First-principles data

formula & space group & theory & field gradient Vzz (Cd) [×10²¹ V/m²] & field gradient's asymmetry (Cd) & field gradient Vzz (Be) [×10²¹ V/m²] & field gradient's asymmetry (Be) & quadrupole coupling size (Be) [MHz] & highest NQR line (Be) [MHz] \\
\hline
CdBeBr$_{4}$ & P$\bar{4}$2c, #112 & r2SCAN+rVV10 & 1.12 & 0.00 & 0.031 & 0.98 & 0.040 & 0.023 \\